Computed values

When rock-salt PbTe (Fm-3m) is calculated with optB88-vdW, the volume of the unit cell is 286.2 Å³ and the number of atoms in the cell is 8.
When intermetallic Li3Ag (I4/mmm) is calculated with PBEsol, the unit cell volume (8 atoms) is 128.9 Å³.
When the sodium ruthenium oxide NaRuO3 (Im-3) is calculated with r2SCAN, the conventional cell volume is 431.6 Å³, the number of atoms in the cell is 40 and the volume per atom is 10.79 Å³.
We ran Stillinger-Weber (force field) on Zn3S2Te (I-4m2) and found that its conventional cell volume (12 atoms) is 273.7 Å³.